DFT results

## Ir2Co3PtAl2 (Pmmm, #47), +0.5% biaxial strain in the (001) plane
PET-OMat-S (machine-learned potential) results
cell volume per atom: 13.1 Å³/atom

## Cs3VOF5 (I4mm)
HSE06 results
calculated E_gap: 4.13 eV